Calculated properties

YLu$_{2}$Au$_{3}$ (space group P4/mmm) | SevenNet-l3i5 (machine-learned potential) | cell volume V (Z = 1): 135.3 Å³
In$_{2}$Si (space group P-3) | DFT (r2SCAN) | cell volume V (72 atoms): 1742 Å³ | volume per atom: 24.19 Å³
chalcopyrite AgInSe$_{2}$ (space group I-42d) | SevenNet-l3i5 (machine-learned potential) | cell volume V (16 atoms): 464.7 Å³ | volume per atom: 29.04 Å³
B1 InN | DFT (PBEsol) | cell volume V (8 atoms): 99.95 Å³ | volume per atom: 12.49 Å³
HfZr$_{3}$Ti$_{2}$Ni$_{2}$ (space group I4mm) | DFT (PBEsol) | cell volume V: 279.7 Å³ | number of formula units Z: 2 | volume per atom: 17.48 Å³
In$_{4}$PAs$_{2}$Sb (space group R3m) | hybrid DFT (HSE06) | cell volume V (hexagonal axes): 704.2 Å³ | number of formula units Z: 3 | volume per atom: 29.34 Å³
TaFe$_{2}$Ru$_{9}$Ga$_{2}$Al$_{4}$ (space group C2/m) | DFT (r2SCAN) | cell volume V (36 atoms): 486.0 Å³
2H-SiC (space group P6$_{3}$mc) | DFT (PBE) | cell volume V (Z = 2): 42.01 Å³
MgZrAg (space group P4/nmm) | EAM (force field) (remark: doubtful: it relaxed to a cell whose proportions differ from the given one's by over 8%) | cell volume V: 126.2 Å³ | number of formula units Z: 2
BiCl$_{5}$ (space group P6$_{3}$/mmc) | r2SCAN+D3(BJ) | cell volume V (Z = 2): 381.3 Å³ | volume per atom: 31.78 Å³
ZrTiNi2Si2 (space group Amm2) | optPBE-vdW | cell volume V: 180.7 Å³ | number of formula units Z: 2
Zn$_{5}$Se$_{2}$Te$_{3}$ (space group R3m) | Stillinger-Weber (force field) | cell volume V (hexagonal axes): 782.7 Å³ | number of formula units Z: 3